DFT results

GeNbTe6 in C2/m; DFT (r2SCAN); unit cell volume: 990.7 Å³; number of formula units Z: 4
Ga3AlN4 in Amm2; MACE-MPA-0 (machine-learned potential); volume of the conventional unit cell: 190.3 Å³; number of formula units Z: 2
double perovskite WCoBa2O6; PBE+U; unit cell volume: 552.8 Å³; number of formula units Z: 4; volume per atom: 13.82 Å³
PbSi5C6 in P3m1; DFT (PBE); unit cell volume: 140.3 Å³; number of formula units Z: 1
TaTlOBr4 in C2; r2SCAN+rVV10; cell volume V (Z = 2): 375.5 Å³
Sn4SiGe5 in R3m; r2SCAN+SOC; volume of the unit cell (hexagonal axes): 816.8 Å³; number of formula units Z: 3
NbP2 in C2/m; TM; unit cell volume (Z = 4): 188.3 Å³
In2GaAlSb2As2 in Cm; PET-OMAD-S (machine-learned potential); volume of the conventional unit cell: 455.0 Å³; number of atoms in the cell: 16
Ni6SbAs in P4/mmm; DFT (r2SCAN); volume of the unit cell: 95.52 Å³; number of atoms in the cell: 8
HfSrP2 in R-3m; MS2; cell volume (hexagonal axes, 12 atoms): 270.0 Å³; volume per atom: 22.50 Å³
HoAu2 in I4/mmm; AM05; cell volume (6 atoms): 119.0 Å³
Ru3NbO8 in Cmmm; DFT (PBEsol); conventional cell volume (24 atoms): 256.6 Å³; volume per atom: 10.69 Å³
Ga4NAs3 in I-42m; DFT (PBE); volume of the conventional unit cell: 321.2 Å³; number of formula units Z: 2
Cd3Zn2O5 in I4/mmm; MACE-MPA-0 (machine-learned potential); cell volume (20 atoms): 247.6 Å³; volume per atom: 12.38 Å³
PbSi3C4 in P3m1; AM05; volume of the conventional unit cell: 98.00 Å³; number of formula units Z: 1
Ga4AuAg5Ca2 in Immm; hybrid DFT (HSE06); cell volume V: 476.9 Å³; number of atoms in the cell: 24; volume per atom: 19.87 Å³